Calculations on LaIrSi (P213) with r2SCAN meta-GGA yield an E_f of -1.1 eV/atom.